Calculated properties

r2SCAN with HSE06 band edges predicts that a Sb monovacancy (V(Sb)) in monoclinic PRhSb (space group P2_1/c, No. 14) (remark: further charges may be stable) has a zero-phonon energy for hole capture at a centre of charge -1 of 0.54 eV, a Franck-Condon shift dFC for capture of a hole by a center of charge -1 of 0.06 eV, a vertical emission energy for radiative hole capture by the -1 state of 0.48 eV and a spectral width of the emission at T = 300 K (h⁺ capture, initial q = -1) of 0.13 eV.
r2SCAN with HSE06 band edges gives a Zr-for-Y substitution (Zr(Y)) in monoclinic BiO3Y3 (space group C2/m, No. 12) (crystallographic site 4i, (x, y, z) = (0.13, 0, 0.9)) (remark: further charges may be stable) a zero-phonon energy for hole capture at a centre of charge -3 of 0.36 eV, a Franck-Condon shift dFC for capture of a hole by a center of charge -3 of 0.21 eV, a mean phonon energy of the q → q + 1 hole-capture transition with q = -3 of 19 meV and a crossing-point barrier for nonradiative multiphonon hole capture by the center in charge state -3 of 0.02 eV.
r2SCAN with HSE06 band edges predicts that O vacancy in K2Ge(IO3)6 (space group R-3) (site 18f at 0.06 0.54 0.12) (remark: further charges may be stable) has a ZPL energy for electron capture by the +2 charge state of 2.64 eV, a structural relaxation energy after a defect of charge +2 captures an electron of 2.01 eV, an average vibrational quantum for electron capture by a centre of charge +2 of 18 meV, a lower bound on the HR factor for electron capture at charge +2 of 109.1 and a classical barrier height Eb for radiationless electron capture at defect charge +2 of 0.05 eV.
r2SCAN+rVV10 with HSE06 band edges gives a N-for-P substitution (N(P)) in hexagonal ordered Sr0.5Ca0.5P (space group P-62m, No. 189) (Wyck. 4h, x/a = 1/3, y/b = 2/3, z/c = 0.31) (remark: further charges may be stable) a ZPL energy for electron capture by the +1 charge state of 0.85 eV, a structural relaxation energy after a defect of charge +1 captures an electron of 0.30 eV, an average vibrational quantum for electron capture by a centre of charge +1 of 46 meV, a lower bound on the HR factor for electron capture at charge +1 of 6.6, a classical barrier height Eb for radiationless electron capture at defect charge +1 of 0.25 eV and a peak photon energy emitted if electron capture by the +1 charge state is radiative of 0.55 eV.
r2SCAN with HSE06 band edges gives a F monovacancy (V(F)) in monoclinic Ba2F4O3W (space group Cc, No. 9) (4a position with (x, y, z) = (0.32, 0.46, 0.06)) (remark: further charges may be stable) a zero-phonon energy for hole capture at a centre of charge 0 of 4.23 eV, a Franck-Condon shift dFC for capture of a hole by a center of charge 0 of 1.03 eV, a mean phonon energy of the q → q + 1 hole-capture transition with q = 0 of 80 meV, a crossing-point barrier for nonradiative multiphonon hole capture by the center in charge state 0 of 2.47 eV, a vertical emission energy for radiative hole capture by the 0 state of 3.20 eV and a spectral width of the emission at T = 300 K (h⁺ capture, initial q = 0) of 0.71 eV.
r2SCAN with HSE06 band edges gives interstitial H in KTaS5 (space group P21/c) a zero-phonon energy for hole capture at a centre of charge 0 of 1.23 eV and a crossing-point barrier for nonradiative multiphonon hole capture by the center in charge state 0 of 0.01 eV.
r2SCAN with HSE06 band edges gives interstitial Sr in SrZr4(PO4)6 (space group R-3) (remark: further charges may be stable) a zero-phonon energy for hole capture at a centre of charge +1 of 5.34 eV, a Franck-Condon shift dFC for capture of a hole by a center of charge +1 of 0.59 eV, a mean phonon energy of the q → q + 1 hole-capture transition with q = +1 of 99 meV, a S (Huang–Rhys, lower bound) for h⁺ capture at q = +1 of 6.0 and a vertical emission energy for radiative hole capture by the +1 state of 4.74 eV.
r2SCAN+rVV10 with HSE06 band edges predicts that an O-for-Te substitution (O(Te)) in cubic CaTe2 (space group Pa-3, No. 205) has a zero-phonon energy for hole capture at a centre of charge -2 of 1.30 eV, a Franck-Condon shift dFC for capture of a hole by a center of charge -2 of 0.47 eV, a mean phonon energy of the q → q + 1 hole-capture transition with q = -2 of 5 meV, a S (Huang–Rhys, lower bound) for h⁺ capture at q = -2 of 96.5, a crossing-point barrier for nonradiative multiphonon hole capture by the center in charge state -2 of 0.37 eV and a vertical emission energy for radiative hole capture by the -2 state of 0.83 eV.
r2SCAN with HSE06 band edges gives a S-on-Sb antisite defect (S(Sb)) in monoclinic AgS2Sb (space group C2/c, No. 15) a ZPL energy for electron capture by the 0 charge state of 1.27 eV, a structural relaxation energy after a defect of charge 0 captures an electron of 0.50 eV, an average vibrational quantum for electron capture by a centre of charge 0 of 20 meV, a classical barrier height Eb for radiationless electron capture at defect charge 0 of 0.30 eV, a peak photon energy emitted if electron capture by the 0 charge state is radiative of 0.77 eV and an emission bandwidth at 300 K for electron capture by a center of charge 0 of 0.39 eV.
r2SCAN with HSE06 band edges gives K on Ba's site in Ba4Sn3O10 (space group I4/mmm) (site 4e at 0 0 0.3) a ZPL energy for electron capture by the 0 charge state of 2.42 eV, a structural relaxation energy after a defect of charge 0 captures an electron of 0.85 eV, an average vibrational quantum for electron capture by a centre of charge 0 of 47 meV, a lower bound on the HR factor for electron capture at charge 0 of 18.1, a classical barrier height Eb for radiationless electron capture at defect charge 0 of 0.72 eV and a peak photon energy emitted if electron capture by the 0 charge state is radiative of 1.57 eV.
r2SCAN with HSE06 band edges predicts that Hf on Si's site in BaHfSi3O9 (space group P-6c2) has a ZPL energy for electron capture by the +1 charge state of 5.53 eV, a structural relaxation energy after a defect of charge +1 captures an electron of 1.47 eV, an average vibrational quantum for electron capture by a centre of charge +1 of 67 meV, a lower bound on the HR factor for electron capture at charge +1 of 21.7, a classical barrier height Eb for radiationless electron capture at defect charge +1 of 2.82 eV and a peak photon energy emitted if electron capture by the +1 charge state is radiative of 4.06 eV.
r2SCAN with HSE06 band edges predicts that a P-for-Si substitution (P(Si)) in tetragonal AgGaS4Si (space group I-4, No. 82) (remark: further charges may be stable) has a zero-phonon energy for hole capture at a centre of charge -1 of 2.17 eV, a Franck-Condon shift dFC for capture of a hole by a center of charge -1 of 0.69 eV, a mean phonon energy of the q → q + 1 hole-capture transition with q = -1 of 30 meV, a S (Huang–Rhys, lower bound) for h⁺ capture at q = -1 of 23.3, a crossing-point barrier for nonradiative multiphonon hole capture by the center in charge state -1 of 0.78 eV and a vertical emission energy for radiative hole capture by the -1 state of 1.47 eV.